First-principles data

r2SCAN+rVV10 predicts that the lanthanum stannate (100)/CZTS(001) interface has a minimum interfacial distance of 2.00 Å.
r2SCAN+rVV10 gives the trigonal germanium dioxide (10-11)/germanium selenide (100) interface a minimum interfacial distance of 1.79 Å.
r2SCAN+rVV10 gives the gold(110)/AlInAs2(100) [zincblende (110)] interface a minimum interfacial distance of 2.46 Å and an interface dipole Δ of 0.413 eV.
r2SCAN+rVV10 predicts that the tantalum diboride (0001)/tin monoxide (001) interface has a minimum interfacial distance of 2.72 Å and an interface dipole Δ of 0.841 eV.
r2SCAN+rVV10 predicts that the dysprosium(10-10)/thallium tetrafluoroaluminate (001) interface has a minimum interfacial distance of 2.21 Å and an interface dipole Δ of 1.51 eV.
r2SCAN+rVV10 gives the silver subfluoride (01-11)/zirconium trisulfide (001) interface a minimum interfacial distance of 2.70 Å and an interface dipole Δ of -0.0520 eV.
r2SCAN+rVV10 gives the silver(100)/praseodymium scandate (101) interface, coincidence cell 3 a minimum interfacial distance of 2.27 Å and an interface dipole Δ of 1.19 eV.
r2SCAN+rVV10 gives the PdCoO2(0001)/aluminum antimonide (111)B interface, coincidence cell 2 a minimum interfacial distance of 2.34 Å and an interface dipole Δ of -0.605 eV.
r2SCAN+rVV10 predicts that P-3m1 PdTe2(0001) on P42/mmc PtS(101) has a minimum interfacial distance of 2.59 Å and an interface dipole Δ of -0.420 eV.
r2SCAN+rVV10 gives the lithium chloride (100)/cubic carbon(110) interface, coincidence cell 4 a minimum interfacial distance of 3.09 Å.
r2SCAN+rVV10 predicts that P-6m2 ZrTe(11-20) on P63/mmc MoSe2(0001) has a minimum interfacial distance of 2.80 Å and an interface dipole Δ of -0.67 eV.
r2SCAN+rVV10 gives the Bi4Se3(0001)/cubic hafnium oxide (111) interface a minimum interfacial distance of 3.23 Å and an interface dipole Δ of 0.0397 eV.